Computed values

[HSE] monoclinic RuYCa₂O₆ (P2₁/c): computed direct gap Eg^dir = 2.46 eV